Calculated properties

Ca3GaN (space group Pm-3m) by r2SCAN -> ratio of absorption cross-section to particle volume for a small sphere suspended in water at wavelengths of 400 to 700 nm 19 μm²/μm³, ratio of absorption cross-section to particle volume for a small sphere suspended in water at wavelengths of 700 to 1350 nm 20 μm²/μm³
RbK3Zn2As2H2 (space group Pm), under uniaxial strain of -3.6% in the [001] direction, other dimensions fixed by evGW@r2SCAN -> computed direct band gap 3.493 eV
tetragonal TlInTe2 (space group I4/mcm) by the study of doping limits (r2SCAN+rVV10, against HSE06's band edges) -> VBM-referenced Fermi energy at the hole-doping limit -0.58 eV, n-type doping limit below the CBM -0.23 eV
tetragonal MoO2(101)/HfO2(210) [Pca2_1] interface by r2SCAN+rVV10 (remark: this method failed a lab check: work of separation) -> work of separation 2.07 J m⁻²
Fe2OF3 (space group Imma) by r2SCAN+U -> me* (DOS) 10 m_e, 300 K effective density of conduction-band states NC 8e+20 cm⁻³, separation between the lowest conduction band and the next one of the same spin 0.02 eV, ΔE from CBM to opposite-spin CBM 2.56 eV, hole eff. mass 9.7 m_e, valence band DOS mass 16 m_e
TaSe (space group R-3m) by the Boltzmann equation for a metal (r2SCAN, scaled by Ziman's formula, with PBEsol's spin-orbit correction) -> Ziman resistivity ρe-ph at T = 77 K 38.77 μΩ·cm
TaPd2Cu (space group I4/mmm) by r2SCAN+SOC -> electronic DOS in a window of about ±0.2 eV centered on the Fermi energy 0.471 states/eV per atom, average band velocity magnitude at EF 2.641 10⁵ m/s
Sm2Zn(SO4)2(TeO3)2 (space group P-1) by r2SCAN -> r.m.s. amplitude of vibration of tellurium parallel to the a axis at 298 K 0.081 Å, u_rms(Te) along b at 298 K 0.090 Å, Te c-axis RMS displacement at 298 K 0.084 Å, r.m.s. amplitude of vibration of sulfur parallel to the a axis at 298 K 0.098 Å, u_rms(S) along b at 298 K 0.083 Å, S c-axis RMS displacement at 298 K 0.082 Å